Calculated properties

1. Gd2S3-type Y<sub>2</sub>O<sub>3</sub>, negative charge carriers (e⁻): r2SCAN + SOC largest ratio of power factor to scattering time at room temperature 3.5 ×10¹⁰ W/(m K² s), largest ratio of power factor to scattering time at 600 K 9.6 ×10¹⁰ W/(m K² s), largest ratio of power factor to scattering time at 900 K 16 ×10¹⁰ W/(m K² s)
2. CaY<sub>2</sub>F<sub>8</sub> in Fmm2, no. 42, positive charge carriers (holes): r2SCAN + SOC (remark: The holes are so heavy that they may hop rather than move in bands, which the calculation assumes) largest ratio of power factor to scattering time at room temperature 4.8 ×10¹⁰ W/(m K² s), largest ratio of power factor to scattering time at 600 K 4.5 ×10¹⁰ W/(m K² s), largest ratio of power factor to scattering time at 900 K 5.4 ×10¹⁰ W/(m K² s)
3. Cs<sub>5</sub>Nb<sub>2</sub>S<sub>4</sub>Cl<sub>9</sub> in Immm, no. 71, positive charge carriers (holes): HSE06 + SOC largest ratio of power factor to scattering time at room temperature 8.4 ×10¹⁰ W/(m K² s), largest ratio of power factor to scattering time at 600 K 10 ×10¹⁰ W/(m K² s), largest ratio of power factor to scattering time at 900 K 10 ×10¹⁰ W/(m K² s)
4. Te<sub>2</sub>Se in P6<sub>3</sub>mc, no. 186, negative charge carriers (e⁻): r2SCAN + SOC (remark: The undoped crystal's own electrons and holes change the coefficient by 10 μV/K or more up to 10¹⁹ per cm³ at 600 K and up to 10²⁰ at 900 K, and the second set's often at heavier doping and lower temperature too. Those values hang on the gap, and on giving electrons and holes the same relaxation time. r2SCAN usually makes a gap too narrow. HSE06 gives these bands a gap of 0.41 eV) (PF/τ)_max (300 K, abs(S) ≥ 100 μV/K) 2.0 ×10¹⁰ W/(m K² s)
5. ordered Hg<sub>0.5</sub>Zn<sub>0.5</sub>S in Pmn2<sub>1</sub>, no. 31, positive charge carriers (holes): r2SCAN + SOC (remark: The undoped crystal's own electrons and holes change the coefficient by 10 μV/K or more up to 10¹⁸ per cm³ at 900 K, and the second set's often at heavier doping and lower temperature too. Those values hang on the gap, and on giving electrons and holes the same relaxation time. r2SCAN usually makes a gap too narrow. HSE06 gives these bands a gap of 1.48 eV) largest ratio of power factor to scattering time at room temperature 8.4 ×10¹⁰ W/(m K² s), largest ratio of power factor to scattering time at 600 K 22 ×10¹⁰ W/(m K² s), largest ratio of power factor to scattering time at 900 K 42 ×10¹⁰ W/(m K² s)
6. Ga4As3P in P-43m, holes: r2SCAN + SOC (PF/τ)_max (300 K, abs(S) ≥ 100 μV/K) 7.0 ×10¹⁰ W/(m K² s), (PF/τ)_max (600 K, abs(S) ≥ 100 μV/K) 32 ×10¹⁰ W/(m K² s)
7. CaBi2O6 in P42/mnm, holes: r2SCAN + SOC (remark: The undoped crystal's own electrons and holes change the coefficient by 10 μV/K or more up to 10¹⁹ per cm³ at 300 K, up to 10²⁰ at 600 K and up to 10²¹ at 900 K, and the second set's often at heavier doping and lower temperature too. Those values, of which some even have their sign reversed, hang on the gap, and on giving electrons and holes the same relaxation time. r2SCAN usually makes a gap too narrow. HSE06 gives these bands a gap of 0.99 eV) largest ratio of power factor to scattering time at room temperature 5.9 ×10¹⁰ W/(m K² s), largest ratio of power factor to scattering time at 600 K 13 ×10¹⁰ W/(m K² s), largest ratio of power factor to scattering time at 900 K 17 ×10¹⁰ W/(m K² s)
8. SrZnCl<sub>4</sub> in I4<sub>1</sub>/a, no. 88, negative charge carriers (e⁻): r2SCAN + SOC (PF/τ)_max (300 K, abs(S) ≥ 100 μV/K) 3.5 ×10¹⁰ W/(m K² s)
9. ScAlWO<sub>6</sub> in P-31c, no. 163, negative charge carriers (e⁻): r2SCAN + SOC largest ratio of power factor to scattering time at room temperature 15 ×10¹⁰ W/(m K² s), largest ratio of power factor to scattering time at 600 K 23 ×10¹⁰ W/(m K² s), largest ratio of power factor to scattering time at 900 K 24 ×10¹⁰ W/(m K² s)
10. Mg6SnO8 in Fm-3m, electrons: r2SCAN + SOC largest ratio of power factor to scattering time at room temperature 2.5 ×10¹⁰ W/(m K² s), largest ratio of power factor to scattering time at 600 K 6.9 ×10¹⁰ W/(m K² s), largest ratio of power factor to scattering time at 900 K 12 ×10¹⁰ W/(m K² s)
11. Ag<sub>2</sub>ZnGeTe<sub>4</sub> in I-4, no. 82, positive charge carriers (holes): r2SCAN + SOC (remark: The undoped crystal's own electrons and holes change the coefficient by 10 μV/K or more up to 10¹⁹ per cm³ at 600 K and up to 10¹⁹ at 900 K, and the second set's often at heavier doping and lower temperature too. Those values, of which some even have their sign reversed, hang on the gap, and on giving electrons and holes the same relaxation time. r2SCAN usually makes a gap too narrow. HSE06 gives these bands a gap of 0.72 eV) (PF/τ)_max (300 K, abs(S) ≥ 100 μV/K) 4.7 ×10¹⁰ W/(m K² s)
12. Rb2PO3F in Pnma, electrons: r2SCAN + SOC largest ratio of power factor to scattering time at room temperature 2.9 ×10¹⁰ W/(m K² s), largest ratio of power factor to scattering time at 600 K 8.1 ×10¹⁰ W/(m K² s), largest ratio of power factor to scattering time at 900 K 15 ×10¹⁰ W/(m K² s)